Simulation summary

Formula	Space group	Theory	Remark	Result
Li₄Mg₁₂Al₄SiAs₁₂	I23, cubic	hybrid DFT (HSE06)	-	volume of the unit cell 1312 Å³; number of formula units Z 2
RbMo₃Se₃	P6₃/m, hexagonal	r2SCAN+D3(BJ)-ATM	-	unit cell volume (Z = 2) 335.2 Å³
Te	Pm3̄m, cubic	DFT (PBEsol)	-	unit cell volume (1 atom) 31.24 Å³; volume per atom 31.24 Å³
CsCl-type RbBr	-	DFT (r2SCAN)	-	conventional cell volume 70.34 Å³; number of formula units Z 1
Mg2Al	Cmcm	DFT (r2SCAN)	-	cell volume (12 atoms) 239.6 Å³
Mg3ZrPd4	P4/mmm	hybrid DFT (HSE06)	-	volume of the unit cell 132.0 Å³; number of formula units Z 1
Sr2Zn2In5Ga	Amm2	PET-OMat-S (machine-learned potential)	-	unit cell volume 517.9 Å³; number of formula units Z 2
In₂B₃P₄As	R3m, rhombohedral	HSE12s	-	volume of the unit cell (hexagonal axes, Z = 3) 492.3 Å³
CuPN₂	Fdd2, orthorhombic	DFT (PBEsol)	doubtful: it relaxed to a cell whose proportions differ from the given one's by over 8%	cell volume (Z = 8) 302.9 Å³; volume per atom 9.464 Å³
LiCrTaS₃	Cm, monoclinic	r2SCAN+rVV10	-	volume of the unit cell (Z = 2) 188.6 Å³
CdGa4Sb4S	R3m	HSE06+D3	-	unit cell volume (hexagonal axes) 812.7 Å³; number of formula units Z 3
Sn2PbSeTe2	P3m1	DFT (PBEsol)	-	cell volume 181.0 Å³; number of atoms in the cell 6; volume per atom 30.17 Å³
Zr3N2	R-3m	DFT (r2SCAN)	-	cell volume (hexagonal axes, 15 atoms) 218.4 Å³
Zr₃Ti₃GaSb₂	P6̄2m, hexagonal	MACE-MPA-0 (machine-learned potential)	-	unit cell volume (Z = 1) 179.4 Å³; volume per atom 19.94 Å³
Mg₃Pt₂Ag	P4/mmm, tetragonal	BEEF-vdW	-	volume of the conventional unit cell (Z = 1) 102.9 Å³
SnSi₅C₃Ge₃	Cm, monoclinic	DFT (PBEsol)	-	conventional cell volume (24 atoms) 378.7 Å³